Within r2SCAN shifted to the HSE06 gap, LiGdNiSn (F-43m) is found to have an α_dir(589 nm) of 53 per μm and a limiting efficiency of a 0.5-micrometre-thick solar cell based on the direct absorption spectrum of 11.3 %. Within r2SCAN shifted to the HSE06 gap+SOC, Tl6CdI2Br6 (#225) is found to have an α_dir(589 nm) of 0.00 per μm and a limiting efficiency of a 0.5-micrometre-thick solar cell based on the direct absorption spectrum of 9.5 %. Rb2AgInCl6 double perovskite (#225) was studied in r2SCAN+rVV10 shifted to the HSE06 gap, where its α_dir(589 nm) equals 0.00 per μm and its limiting efficiency of a 0.5-micrometre-thick solar cell based on the direct absorption spectrum equals 5.4 %.